{"formula": "La2RuPdN", "sg": "P4/mmm", "xc": "r2SCAN meta-GGA", "La-5d N(E_F) per eV per La atom": 0.37, "La-4f N(E_F) per eV per La atom": 0.049, "Ru-4d N(E_F) per eV per Ru atom": 0.54, "Pd-4d N(E_F) per eV per Pd atom": 0.13, "N-2p N(E_F) per eV per N atom": 0.13}
{"formula": "Ca5Ag4Ge", "sg": "P4/mmm", "xc": "r2SCAN meta-GGA", "avg. Bader vol. (Ca) [Å³]": 14.9, "avg. Bader vol. (Ag) [Å³]": 34.5, "avg. Bader vol. (Ge) [Å³]": 35.1}
{"formula": "tetragonal LaY2Sc2(101) surface", "sg": "P4/mbm, #127", "case": "11.5 Å film", "xc": "r2SCAN meta-GGA", "surface energy per unit area [J m⁻²]": 1.06}
{"formula": "monoclinic La2MgNbO6", "sg": "P21/c, #14", "xc": "r2SCAN meta-GGA", "highest phonon frequency ω_max [cm^-1]": 687, "⟨ω_ph⟩ [cm^-1]": 310, "Debye temperature from the mean lattice vibrational frequency [K]": 595, "width of the largest phonon bandgap [cm^-1]": 43, "ZPVE [meV per atom]": 57.7, "specific heat at constant volume at 298 K [J g⁻¹ K⁻¹]": 0.412}
{"formula": "triclinic ScPS4", "sg": "P-1, #2", "xc": "r2SCAN+rVV10", "heat of formation [eV/atom]": -1.09}
{"formula": "Ba2Au4Ga3Si", "sg": "P-4m2", "xc": "r2SCAN meta-GGA", "density of states at the Fermi level with spin-orbit coupling [per eV per atom]": 0.55}
{"formula": "Aurivillius-phase SrBi2Ta2O9", "sg": "Cmc21, #36", "case": "at 300 K", "xc": "r2SCAN meta-GGA", "third-order anharmonic force in classically sampled thermal configurations as a percent of the harmonic force": 15, "percent 4-phonon contribution to τ⁻¹ of heat-carrying phonons": 14, "coherence contribution to lattice thermal conductivity in percent": 43}
{"formula": "monoclinic C16H15NOS", "sg": "Cc, #9", "xc": "r2SCAN+rVV10", "V_zz at the O nucleus [×10²¹ V/m²]": -14.9, "asymmetry parameter η of the O EFG tensor": 0.28, "O quadrupolar coupling magnitude [MHz]": 9.24, "highest ν_NQR(O) [MHz]": 2.73, "V_zz at the N nucleus [×10²¹ V/m²]": -8.64, "asymmetry parameter η of the N EFG tensor": 0.14}
{"formula": "tetragonal V2NbMo", "sg": "P4/mmm, #123", "xc": "MACE-MPA-0 (machine-learned potential)", "heat of formation [eV/atom]": -0.04}
{"formula": "WC-type RuB", "xc": "r2SCAN meta-GGA", "dominant Raman mode frequency [cm^-1]": 544}
{"formula": "orthorhombic PuHgInSb", "sg": "Pmmm, #47", "xc": "r2SCAN+rVV10", "magnitude of the Pu spin magnetic moment with spin-orbit coupling [μ_B]": 4.96}
{"formula": "SbGeSi6", "sg": "R3", "xc": "PET-OMat-S (machine-learned potential)", "lowest zone-center optical phonon frequency (negative if imaginary) [cm^-1]": 79.20}
{"formula": "triclinic C13H18ClNO2", "sg": "P-1, #2", "xc": "r2SCAN+rVV10", "heat of formation [eV/atom]": -0.24}
{"formula": "tetragonal Co4Ga", "sg": "I4/m, #87", "case": "-2.4% biaxial strain in the (001) plane", "xc": "DFT-LDA", "strain energy per atom [meV per atom]": 11.19, "average of the two in-plane principal stresses (tension taken as positive) [GPa]": -7.655}
{"formula": "Lu", "sg": "P63/mmc", "xc": "r2SCAN meta-GGA", "absorptive part ε_2 of the interband dielectric function averaged from 800 to 2500 nm": 20}
{"formula": "hexagonal YPd3Cu2", "sg": "P6/mmm, #191", "xc": "r2SCAN meta-GGA", "interband ε_2 at 0.5 eV": 34, "interband ε_2 at 0.75 eV": 44, "interband ε_2 at 1 eV": 40, "interband ε_2 at 1.25 eV": 35, "interband ε_2 at 1.5 eV": 26, "interband ε_2 at 2 eV": 23}